Calculated properties

When K5RbH6 (C2/m, No. 12) is calculated with r2SCAN, the electron effective mass is 0.53 electron masses.
We ran r2SCAN on HoN (Fm-3m) and found that its electron effective mass is 0.19 electron masses.